- LiHoS₂ in R-3m, rhombohedral: r2SCAN meta-GGA vibrational frequency with the highest IR intensity 183 cm-1, I_IR of the strongest band 1480 km/mol, ΣI_IR 2171 km/mol, ω_LO,max 362 cm-1